DFT results

Compound, Symmetry, Case, Method, Remark, Result
rock-salt LaTe, -, -, LDA (VWN), -, "near-Fermi-level density of states (DOS, window half-width ≈ 0.2 eV) 0.700 states/eV per atom; average electron speed at the Fermi level 6.315 10⁵ m/s"
PdCd, P4/mmm, -, LDA, -, "near-Fermi-level density of states (DOS, window half-width ≈ 0.2 eV) 0.246 states/eV per atom; average electron speed at the Fermi level 11.04 10⁵ m/s"
TiIn2, I4/mmm, -, r2SCAN+SOC, doubtful, "near-Fermi-level density of states (DOS, window half-width ≈ 0.2 eV) 0.415 states/eV per atom"
Mo₃Ti, P2/m, on the lattice of WMo3, LDA, -, "near-Fermi-level density of states (DOS, window half-width ≈ 0.2 eV) 0.802 states/eV per atom; average electron speed at the Fermi level 4.600 10⁵ m/s"
C54 Si₂Ti, -, -, WC, -, "near-Fermi-level density of states (DOS, window half-width ≈ 0.2 eV) 0.368 states/eV per atom"
TiAl3-type InPd₃, I4/mmm, -, LDA (VWN), -, "near-Fermi-level density of states (DOS, window half-width ≈ 0.2 eV) 0.427 states/eV per atom; average electron speed at the Fermi level 6.156 10⁵ m/s"
BHf₃Pb, Pm3̄m, -, r2SCAN, -, "near-Fermi-level density of states (DOS, window half-width ≈ 0.2 eV) 0.512 states/eV per atom"
AuGa2, Fm-3m, -, PBE, -, "near-Fermi-level density of states (DOS, window half-width ≈ 0.2 eV) 0.328 states/eV per atom; average electron speed at the Fermi level 11.15 10⁵ m/s"
epsilon-NTi₂, -, +0.8% uniaxial strain along [110], PBEsol, -, "near-Fermi-level density of states (DOS, window half-width ≈ 0.2 eV) 0.478 states/eV per atom; intraband plasma frequency ω_p (isotropic average) 3.862 eV; direction-averaged ρλ 12.79 10⁻¹⁶ Ω m²; ΔE vs. the undeformed cell 0.905 meV atom⁻¹; stress along the uniaxial loading direction (positive for tension) 2.996 GPa"
B2 CaTl, -, -, LDA, -, "near-Fermi-level density of states (DOS, window half-width ≈ 0.2 eV) 0.473 states/eV per atom; average electron speed at the Fermi level 9.014 10⁵ m/s; VRH shear modulus G 21.93 GPa; polycrystalline Young's modulus (Hill) 56.24 GPa; elastic stiffness c11 56.58 GPa; elastic stiffness c12 36.26 GPa"
fluorite-type AuIn₂, -, at 1 GPa, LAK, -, "near-Fermi-level density of states (DOS, window half-width ≈ 0.2 eV) 0.290 states/eV per atom; average electron speed at the Fermi level 12.93 10⁵ m/s"
HfNW, P3m1, -, PBE, -, "near-Fermi-level density of states (DOS, window half-width ≈ 0.2 eV) 0.312 states/eV per atom; average electron speed at the Fermi level 6.219 10⁵ m/s"